Compound, Space group, Case, Theory, Remark, Result
CoPt2Cu, Pmmm, -, LDA, -, net magnetization 0.62 μB/atom
Li2YScTe4, P2/m, -, r2SCAN+rVV10, -, "a-axis hole effective mass 0.37 m_e; b-axis hole mass mh,b 0.40 m_e; hole effective mass mh* normal to the (001) plane 1.3 m_e"
Sc3Sb2Se, Immm, -1.2% uniaxial strain along [100], PBEsol, -, "near-Fermi-level density of states (DOS, window half-width ≈ 0.2 eV) 0.370 states/eV per atom; ΔE vs. the undeformed cell 0.890 meV atom⁻¹; uniaxial stress σ (positive in tension) -1.065 GPa"
C2CoLa, Cc, p-type conduction, HSE06+SOC, -, Seebeck coefficient S at T = 900 K and doping concentration 1e+18 cm⁻³ -41 μV K⁻¹; Seebeck coefficient S at T = 900 K and doping concentration 1e+19 cm⁻³ -18 μV K⁻¹; Seebeck coefficient S at T = 900 K and doping concentration 1e+20 cm⁻³ 159 μV K⁻¹; Seebeck coefficient S at T = 900 K and doping concentration 1e+21 cm⁻³ 135 μV K⁻¹
PdAgAu6, P4/mmm, -, r2SCAN, -, Pd 4d contribution to N(EF) in states per eV per Pd atom 0.21; Ag 4d contribution to N(EF) in states per eV per Ag atom 0.027; Au 5d contribution to N(EF) in states per eV per Au atom 0.10
Cs3I8Tl3V, R-3m, -, r2SCAN+U+rVV10, -, Vzz at the V nucleus -0.22 ×10²¹ V/m²; asymmetry parameter η of the V EFG tensor 0.00; abs(CQ) for V 0.275 MHz; highest nuclear quadrupole resonance frequency of vanadium 0.059 MHz
VCoGa2, P4/mmm, -, PBEsol+SOC, -, "near-Fermi-level density of states (DOS, window half-width ≈ 0.2 eV) 0.652 states/eV per atom"
DyO4Sb, P-1, -, r2SCAN, -, crystal density 7.71 g/cm3; ΔE vs. competing phases -81 meV atom⁻¹
Al2Cu2Hf2NiRh, P-4m2, -, r2SCAN, -, average Bader charge of Hf 1.57 e; average Bader charge of Ni -1.55 e; average Bader charge of Rh -2.18 e; average Bader charge of Cu -0.92 e; average Bader charge of Al 1.22 e
Al2La2Sn3, C2/m, -, "r2SCAN, at 300 K with vibrations", -, vibrationally corrected r²SCAN volume at 300 K 28.39 Å3/atom
B2CaNi2, C2/c, -, MACE-MPA-0 (machine-learned potential), without LO-TO splitting, highest-frequency Γ mode without LO–TO splitting 681 cm⁻¹
MgZn2S3, Imm2, -, r2SCAN, -, 44 component of the elastic stiffness tensor in Voigt notation 41.3 GPa; 55 component of the elastic stiffness tensor in Voigt notation 40.5 GPa; 66 component of the elastic stiffness tensor in Voigt notation 16.7 GPa
MnPd4Sn, C2/m, -, r2SCAN, -, plasma frequency 4.67 eV; root mean square (RMS) electron velocity on the Fermi surface 6.33 ×10⁵ m/s; electrical resistivity times electron MFP 14.9 ×10⁻¹⁶ Ω m²; minimum plasma energy ħω_p 4.01 eV; maximum plasma frequency 5.12 eV; resistivity × MFP along the best axis 12.7 ×10⁻¹⁶ Ω m²
C5Ca4CuNi2, C2/m, -, r2SCAN, -, shear elastic modulus 34.4 GPa; elastic modulus 90.5 GPa; Poisson's ratio 0.32; crystal density 3.52 g/cm3; bulk modulus −V(∂P/∂V) 80.6 GPa; AU 2.7
bixbyite In2O3, Ia-3, "O vacancy migration, ion charge: -2, path: the easiest", HSE06 on a learned potential's paths, -, migration barrier 0.81 eV
Ta4W5, I4/mmm, "(101) surface, thickness t = 12.1 Å", BEEF-vdW, -, work function 4.17 eV
OsTa3, Pm-3n, "uniaxial ε_[110] = +1.5%, ε⊥ = 0", LDA, -, theoretical electronic band gap 0.00 eV
O19Ru4Sr7, C2/m, temperature: 300 K, r2SCAN, -, phonon frequency at which cumulative κ_lat reaches 50% of the total 55 cm⁻¹; phonon frequency at which cumulative κ_lat reaches 90% of the total 219 cm⁻¹
VW, Cmmm, -, r2SCAN, -, atomic volume 14.5 Å3/atom
FrNO2, P3121, -, r2SCAN, -, energy above the convex hull 0.0 meV atom⁻¹; crystal density 5.22 g/cm3; formation energy per atom including spin-orbit coupling -0.948 eV atom⁻¹
Ge2IrPdSr, P4/nmm, -, r2SCAN, -, R at λ = 450 nm 42 %; R at λ = 550 nm 56 %; R at λ = 633 nm 68 %; R at λ = 650 nm 69 %
CoIrTi2Y, I4mm, -, r2SCAN, -, bulk modulus B0 141 GPa
As2BaCdO7, P-1, -, r2SCAN, -, 45 component of the elastic stiffness tensor in Voigt notation 1.2 GPa; 46 component of the elastic stiffness tensor in Voigt notation 1.4 GPa; 56 component of the elastic stiffness tensor in Voigt notation -4.7 GPa
Cl2FrK2ORb, I4mm, -, PET-MAD-S 1.6 (machine-learned potential), -, "C44 5.38 GPa; Hill-averaged Poisson ratio 0.276; longitudinal wave velocity of the polycrystalline aggregate 2.774 km/s; speed of sound (shear waves, polycrystal) 1.543 km/s; Debye characteristic temperature from elastic data 158.8 K"
Cmcm Sr3Sn2O7(100) on R-3m RbHoO2(0001), -, -, r2SCAN+rVV10 with HSE06 band edges, 4f levels left out, valence-band edge of Sr3Sn2O7 above that of RbHoO2 -3.16 eV; conduction-band edge of Sr3Sn2O7 above that of RbHoO2 -4.10 eV
BaCuInSi2, I-4m2, constrained to the BaCuAlSi2 lattice, HISS, -, "near-Fermi-level density of states (DOS, window half-width ≈ 0.2 eV) 0.132 states/eV per atom"
C6H12S2, P-1, pressure: 1.5 GPa, evGW0@r2SCAN, -, theoretical minimum direct band gap 5.085 eV
AgBr6RbY, C2, -, r2SCAN+rVV10, -, E_form -1.47 eV atom⁻¹
NbVMo6, P4/mmm, -, r2SCAN, -, shear elastic modulus 108 GPa; elastic modulus 283 GPa; Poisson's ratio 0.31; crystal density 9.59 g/cm3; bulk modulus −V(∂P/∂V) 252 GPa; AU 0.41
monoclinic AgS2Sb, C2/c, "Sb-on-Ag antisite, 4e site (0, 0.49, 0.25)", r2SCAN with HSE06 band edges, -, trap level Et − Ev (2+/0) 1.08 eV; trap depth Ec − Et (2+/0) 1.04 eV; trap level Et − Ev (0/-) 1.64 eV; trap depth Ec − Et (0/-) 0.48 eV; trap level Et − Ev (-/2-) 1.65 eV; trap depth Ec − Et (-/2-) 0.47 eV
FeGe2LiO6, C2/c, -, r2SCAN+U, -, E_form -1.93 eV atom⁻¹
C2Nb3Sn2Zr, P3m1, -, r2SCAN, -, ε1 at 633 nm 0.39; imaginary dielectric function ε2(633 nm) 16